Computed values

## Cu(001)/MoC(10$\bar{1}$1)
r2SCAN+rVV10 results
work of separation W$_{sep}$: 3.26 J/m^2
work of adhesion (lesser of the work of separation and twice the metal surface energy): 3.26 J/m^2
contact angle: 52 degrees
interfacial spacing d: 1.98 Å

## Fm-3m YP(100) on Im-3m Nb(110)
r2SCAN+rVV10 results
work of separation W$_{sep}$: 2.57 J/m^2
shortest interfacial contact distance: 2.54 Å
work function of the film minus that of the substrate: -0.68 eV

## Sc$_4$C$_3$(110) [I$\bar{4}$3d]/BaTiO$_3$(11$\bar{2}$0) [R3m] junction
r2SCAN+rVV10 results
work of separation W$_{sep}$: 2.05 J/m^2
shortest interfacial contact distance: 1.99 Å
interface dipole potential step ΔV: -1.14 eV

## Cu$_3$Sn(100) [Pmmn]/ScBO$_3$(10$\bar{1}$1) [R$\bar{3}$c] junction
r2SCAN+rVV10 results
remark: this method failed a lab check: work of separation
work of separation W$_{sep}$: 0.513 J/m^2

## TaS$_2$(0001) [P6$_3$/mmc]/VFeSb(110) [F$\bar{4}$3m] junction
r2SCAN+rVV10 results
remark: this method failed a lab check: work of separation
work of separation W$_{sep}$: 1.59 J/m^2

## CuAl$_2$(101) [I4/mcm]/K$_2$HgO$_2$(101) [I4/mmm] junction, coincidence cell 3
r2SCAN+rVV10 results
remark: this method failed a lab check: work of separation
work of separation W$_{sep}$: 1.04 J/m^2

## GaP(110) [F$\bar{4}$3m]/Bi$_2$In$_4$S$_9$(100) [P2$_1$/m] junction
r2SCAN+rVV10 results
work of separation W$_{sep}$: 0.66 J/m^2
shortest interfacial contact distance: 2.30 Å
interface dipole potential step ΔV: 0.36 eV

## HfZrO$_4$(001) [P$\bar{1}$] [baddeleyite (001)]/Bi$_4$Ge$_3$O$_{12}$(100) [I$\bar{4}$3d] junction
r2SCAN+rVV10 results
work of separation W$_{sep}$: 1.42 J/m^2
shortest interfacial contact distance: 1.75 Å
interface dipole potential step ΔV: -0.31 eV

## TiAl$_3$(001) [I4/mmm]/CuAl(001) [C2/m] junction
r2SCAN+rVV10 results
work of separation W$_{sep}$: 3.04 J/m^2
shortest interfacial contact distance: 2.35 Å
work function of the film minus that of the substrate: -0.112 eV

## Si$_3$Ge(112) [P$\bar{4}$m2] [diamond structure (110)]/CsAgO(110) [I4/m] junction
r2SCAN+rVV10 results
work of separation W$_{sep}$: 0.62 J/m^2
shortest interfacial contact distance: 1.66 Å
interface dipole potential step ΔV: 2.85 eV

## ZrO$_2$(001) [P4$_2$/nmc]/RbDyO$_2$(0001) [R$\bar{3}$m] junction
r2SCAN+rVV10 results
work of separation W$_{sep}$: 0.264 J/m^2
shortest interfacial contact distance: 3.00 Å
interface dipole potential step ΔV: 2.16 eV

## Ba$_5$Nb$_4$O$_{15}$(0001) [P$\bar{3}$m1]/MgPdF$_6$(0001) [R$\bar{3}$] junction
r2SCAN+rVV10 results
work of separation W$_{sep}$: 1.62 J/m^2
shortest interfacial contact distance: 2.01 Å
interface dipole potential step ΔV: -4.96 eV

## Al$_3$Sc(111)/Al-terminated Ti$_3$AlC$_2$(0001)
r2SCAN+rVV10 results
work of separation W$_{sep}$: 2.35 J/m^2
work of adhesion (lesser of the work of separation and twice the metal surface energy): 2.35 J/m^2
contact angle: 55.7 degrees
interfacial spacing d: 2.39 Å

## Fm-3m Li2O(111) on Pnma LaGaO3(110)
r2SCAN+rVV10 results
work of separation W$_{sep}$: 0.839 J/m^2
shortest interfacial contact distance: 1.91 Å
interface dipole potential step ΔV: -0.544 eV

## Sn(101) [I4$_1$/amd]/HfRu(110) [Pm$\bar{3}$m] junction
r2SCAN+rVV10 results
work of separation W$_{sep}$: 2.80 J/m^2
shortest interfacial contact distance: 2.80 Å
work function of the film minus that of the substrate: -0.449 eV

## ZnS(100) [F$\bar{4}$3m]/GdScO$_3$(100) [Pnma] junction, coincidence cell 2
r2SCAN+rVV10 results
work of separation W$_{sep}$: 0.939 J/m^2
shortest interfacial contact distance: 1.95 Å
interface dipole potential step ΔV: 1.06 eV

## I-42d AgInTe2(001) on P63mc CdS(10-10)
r2SCAN+rVV10 results
work of separation W$_{sep}$: 0.50 J/m^2
shortest interfacial contact distance: 2.44 Å
interface dipole potential step ΔV: -0.36 eV

## Pbca HfO2(010) on Pmc21 AlGaN2(100) [wurtzite (11-20)]
r2SCAN+rVV10 results
work of separation W$_{sep}$: 4.65 J/m^2
shortest interfacial contact distance: 1.78 Å
interface dipole potential step ΔV: 0.742 eV

## YVO$_4$(100) [I4$_1$/amd]/PbS(111) [Fm$\bar{3}$m] junction
r2SCAN+rVV10 results
work of separation W$_{sep}$: 0.25 J/m^2
shortest interfacial contact distance: 2.80 Å
interface dipole potential step ΔV: 0.41 eV

## Cmcm MgTi2O5(110) on P2/c ScTaO4(010)
r2SCAN+rVV10 results
work of separation W$_{sep}$: 1.41 J/m^2
shortest interfacial contact distance: 2.01 Å
interface dipole potential step ΔV: 0.04 eV

## I4/mcm W5Si3(110) on F-43m BAs(110)
r2SCAN+rVV10 results
remark: this method failed a lab check: work of separation
work of separation W$_{sep}$: 2.29 J/m^2

## I41/amd MoB(001) on P42/mnm MgF2(100)
r2SCAN+rVV10 results
remark: this method failed a lab check: work of separation
work of separation W$_{sep}$: 0.768 J/m^2

## P4/mbm YB4(100) on R-3m PtTe(0001)
r2SCAN+rVV10 results
work of separation W$_{sep}$: 1.69 J/m^2
shortest interfacial contact distance: 2.22 Å
work function of the film minus that of the substrate: -0.923 eV

## Pm-3n Mo3Si(100) on Pm-3n V3Si(100)
r2SCAN+rVV10 results
work of separation W$_{sep}$: 6.56 J/m^2
shortest interfacial contact distance: 2.38 Å
work function of the film minus that of the substrate: -0.390 eV